Calculated properties

Formula; Space group; Theory; Remark; Result
Na2SnSe3; Cmc2_1; r2SCAN+rVV10; -; "conventional cell volume 730.8 Å³; number of formula units Z 4; volume per atom 30.45 Å³"
ScCo2Ge2; I4/mmm; PBEsol; -; "conventional cell volume 143.2 Å³; number of formula units Z 2"
BaNiCoO4; R-3; r2SCAN+U; -; conventional cell volume (hexagonal axes, Z = 6) 626.2 Å³
Ga4PBi3; R3m; r2SCAN; -; conventional cell volume (hexagonal axes, Z = 3) 694.3 Å³
Ti4Ta5W4Al3; Fm-3m; PBEsol; -; "conventional cell volume 2086 Å³; number of atoms in the cell 128"
fcc Fe; Fm-3m; AM05; "not the ground state; doubtful"; conventional cell volume (4 atoms) 39.20 Å³
HgIn4Sb4Te; R3m; r2SCAN; -; "conventional cell volume (hexagonal axes) 1061 Å³; number of formula units Z 3"
Sc2Pt3Si2; Pbam; PET-OMAD-S (machine-learned potential); -; conventional cell volume (Z = 2) 220.6 Å³
Ni3InP5; Pmn2_1; r2SCAN+rVV10; -; conventional cell volume (Z = 8) 1055 Å³
CrRh5; Amm2; HSE06; -; conventional cell volume (12 atoms) 156.8 Å³
Y3Ir2Au; P4/mmm; HSE06; -; "conventional cell volume 125.3 Å³; number of formula units Z 1; volume per atom 20.89 Å³"
La6NiTe2; P-62m; r2SCAN+rVV10; -; "conventional cell volume (Z = 1) 272.1 Å³; volume per atom 30.23 Å³"